Q: What does r2SCAN+rVV10 give for LiTlTeSe3 (space group Cmcm)?
A: The cell volume V (Z = 4) is 599.5 Å³.

Task: estimate the optB88-vdW result for B2 Ga2 Ru3 (space group Cmmm, orthorhombic).
Answer: volume of the unit cell 165.1 Å³ and number of formula units Z 2

Task: estimate the r2SCAN+U result for Mn1 O5 Sr2 Y1 (space group Pmma, orthorhombic).
Answer: cell volume (18 atoms) 250.7 Å³ and volume per atom 13.93 Å³

Task: estimate the HSE03 result for Al1 P2 Tl1 (space group I-42d, tetragonal).
Answer: unit cell volume 376.9 Å³, number of atoms in the cell 16 and volume per atom 23.56 Å³

Task: estimate the r²SCAN result for In1 N1 O1 Zn1 (space group Pmc2_1, orthorhombic).
Answer: volume of the unit cell 109.4 Å³ and number of atoms in the cell 8

Task: estimate the r²SCAN result for K1 N6 Zr5 (space group P-6m2, hexagonal).
Answer: unit-cell volume (12 atoms) 157.3 Å³

Q: What does r²SCAN give for MnCN2 (space group R-3m)?
A: The unit-cell volume (hexagonal axes) is 136.7 Å³ and the number of atoms in the cell is 12.

Q: What does r²SCAN give for K2ZnSiTe4 (space group I-4)?
A: The cell volume V (16 atoms) is 565.6 Å³.

Q: What does HSE06+D3 give for As1 I2 P1 Te2 (space group Pm, monoclinic)?
A: The cell volume V (Z = 1) is 183.8 Å³.

Q: What does r2SCAN+rVV10 give for C15H11NO2 (space group P-1, triclinic)?
A: The cell volume V (Z = 2) is 542.9 Å³.

Task: estimate the r²SCAN result for Ga1 Hf4 V3 (space group Pmmm, orthorhombic) (remark: doubtful).
Answer: unit cell volume 148.5 Å³ and number of atoms in the cell 8

Q: What does r²SCAN give for Li4 P2 Zn1 (space group R-3m, rhombohedral)?
A: The unit cell volume (hexagonal axes, Z = 6) is 597.2 Å³.